{"compound": "Ca2Pt4InGe3", "space_group": "P-4m2", "method": "DFT (r2SCAN)", "resistivity times mean free path along worst axis [×10⁻¹⁶ Ω m²]": 37.7}
{"compound": "Mg2SiS4", "space_group": "#164", "system": "-2% uniaxial strain along [11-20]", "method": "PET-OMat-S+D3(BJ) (machine-learned potential)", "energy relative to the unstrained cell [meV/atom]": 1.703, "uniaxial stress, positive in tension [GPa]": -1.425}
{"compound": "VFeCa2O6", "space_group": "#14", "method": "hybrid DFT (HSE06)", "sizes of the largest moments within atomic spheres (Fe) [μB]": 4.00}
{"compound": "Ga3Fe2Y3O12", "space_group": "#230", "method": "r²SCAN+U", "volume [Å³/atom]": 11.8}
{"compound": "Ta2Cs4S11", "space_group": "#29", "method": "r²SCAN+rVV10", "hole mass (along b) [m_e]": 6.1, "hole mass (along c) [m_e]": 29, "hole mass (along a) [m_e]": 41}
{"compound": "ZnLa2O4", "space_group": "#62", "method": "DFT (r2SCAN)", "distance to the next valence band [eV]": 0.00}
{"compound": "Al4InN5", "space_group": "#36", "method": "hybrid DFT (HSE06)", "volume [Å³/atom]": 11.3}
{"compound": "Au2ZnSiSe2S2", "space_group": "C2", "method": "DFT (PBEsol)", "lowest optical phonon at the zone centre (negative if imaginary) [cm⁻¹]": -29.54}